[MACE-MPA-0 (machine-learned potential)] CaNb2Se6 in No. 12: average volume per atom = 28.4 A^3/atom
[MS-B86bl] ordered Si0.5Sn0.5 (001) surface in No. 95, H-terminated 4.5 Å slab: surface electron affinity = 2.89 eV
[WC] Y2AgSn in No. 123, neutral tin vacancy defect, 32-atom supercell, referenced to the pure elements (remark: doubtful: it includes the strain energy of another functional's geometry): energy of formation = 2.62 eV
[r2SCAN meta-GGA] CaAu4Zn2Al in No. 166: average net Bader charge per Ca atom = 1.45 e, average net Bader charge per Au atom = -1.08 e, average net Bader charge per Zn atom = 0.45 e, average net Bader charge per Al atom = 1.96 e
[r2SCAN meta-GGA] BaIr2O6 in No. 146: D(E_F) with spin-orbit interaction = 0.44 per eV per atom
[r2SCAN meta-GGA] Cu3As0.25Sb0.75Se4 in I-42m, random alloy: average volume per atom = 22.3 A^3/atom
[r2SCAN meta-GGA] La3YbCu2O8 in No. 99: formation energy relative to the convex hull = 27 meV per atom, cohesive energy = 5.97 eV atom⁻¹, theoretical density = 7.32 g/cm³, energy of formation including the spin-orbit interaction = -2.812 eV atom⁻¹
[HSE06 hybrid DFT] ZB GaAs, substitutional zinc on the gallium site paired with an arsenic vacancy defect: trap level E_t − E_v (2+/0) = 0.30 eV, trap depth E_c − E_t (2+/0) = 1.05 eV
[r2SCAN meta-GGA] Ca2Pd5Zn2Sb in No. 127: reflectance at a wavelength of 450 nm = 55 %, reflectance at a wavelength of 550 nm = 53 %, reflectance at a wavelength of 633 nm = 61 %, reflectance at a wavelength of 650 nm = 62 %
[r2SCAN meta-GGA] tetragonal Fe2B, external pressure of 16 GPa: lowest optical phonon frequency at Γ (imaginary shown as negative) = -57.59 cm^-1
[r2SCAN meta-GGA] ZnMn2N3 in R3m: theoretical density = 6.20 g/cm³, signed distance to the hull of all other phases (positive above) = 46 meV per atom, cohesive energy = 4.07 eV atom⁻¹, density of states at the Fermi energy = 0.11 per eV per atom
[r2SCAN+rVV10 shifted to the HSE06 gap] K2LiAsBr6 in R-3: ordinary refractive index at 589 nm = 2.24, refractive index for 589 nm light polarised parallel to the c-axis = 2.25
[r2SCAN+rVV10] BaGa in No. 166: ε_1 at 633 nm = -0.94, imaginary permittivity ε″ at 633 nm = 16
[r2SCAN+U+rVV10] Cu6Mn9O20 in No. 8 (remark: the magnetic order is undecided): maximum atomic magnetic moment μ_max = 3.44 μB, μ_0M_s = 0.94 T, unsigned degree of spin polarisation at E_F = 100 %, energy gain of the FM state over the most stable alternative spin configuration = -11 meV per magnetic atom
[r2SCAN with HSE06 band edges] Fe2TiSi in No. 225: Fermi-level limit for hole doping measured upward from the top of the valence band = -0.18 eV, n-type pinning energy below the conduction band minimum = 0.77 eV
[r2SCAN with HSE06 band edges] Sr6YAl(BO3)6 in R-3, Mg on Al's site (remark: further charges may be stable): emission bandwidth at 300 K for electron capture by a center of charge 0 = 0.80 eV